DFT results

| Formula | Symmetry | System | Method | Remark | Result |
|---|---|---|---|---|---|
| Ta4Nb7O28PF4 | Cmm2 | - | HSE06 | - | computed band gap 3.4 eV |
| rock-salt SrSe | Fm-3m | Br on Se's site, in the growth that favours it most | r2SCAN+rVV10 with HSE06 band edges | further charges may be stable | formation energy with Fermi level in mid gap -1.34 eV |
| Sn3PtCa3Ge2 | P-62m | - | r2SCAN | metallic, and in good metals electrons carry most of the heat | bulk over shear modulus 3.81; longitudinal sound speed 3.64 km/s; transverse sound speed 1.61 km/s; mean sound speed 1.81 km/s; Debye temperature 188 K; minimum lattice thermal conductivity 0.46 W/(m K) |
| AuVTi | P4/nmm | - | r2SCAN | - | bulk modulus 132 GPa |
| Rh2Y3 | I4/mcm | - | r2SCAN | - | nearest neighbours (Y–Rh) 2.73 Å |
| Sn6Se2Te3S | C2 | - | SevenNet-l3i5 (machine-learned potential) | - | lowest optical phonon at the zone centre (negative if imaginary) -46.14 cm⁻¹ |
| Cd0.125Mg0.875S/MgS interface (substrate: ZnSe(001)) | - | - | HSE06 + spin-orbit coupling | - | electron barrier from the first layer into the second 0.297 eV; hole barrier from the first layer into the second 0.193 eV; computed first layer's gap 4.050 eV; computed second layer's gap 4.539 eV |
| Ag2SiTe3 | Cc | electrons as charge carriers | HSE06 + spin-orbit coupling | - | Seebeck coefficient at 900 K (doping 1e+18 per cm³) -504 μV/K; Seebeck coefficient at 900 K (doping 1e+19 per cm³) -329 μV/K; Seebeck coefficient at 900 K (doping 1e+20 per cm³) -199 μV/K; Seebeck coefficient at 900 K (doping 1e+21 per cm³) -85 μV/K |
| cubic MgAl2O4(100)/tetragonal Ba2ZnN2(001) | - | - | r2SCAN+rVV10 | - | shortest distance across 1.81 Å |
| Rh4LaCa | F-43m | - | r2SCAN | - | bulk modulus 141 GPa |
| RuNi2ScB | P4/mmm | - | r2SCAN | - | wavelength (dip in reflectance) 720 nm; reflectance (dip in reflectance) 54 % |
| PuULi2N4 | I-4m2 | - | r2SCAN | - | other spins edge below the valence band top 0.59 eV; other spins edge above the conduction band bottom 0.32 eV |